DFT results

## WO₂F₂ (Pmc2₁, no. 26)
r2SCAN and r2SCAN+rVV10 results
remark: has imaginary modes
maximum polar-mode LO frequency ωLO: 1044 cm⁻¹

## Ga₂Al₄O₉ (P3̄c1, no. 165)
r2SCAN meta-GGA results
maximum polar-mode LO frequency ωLO: 844 cm⁻¹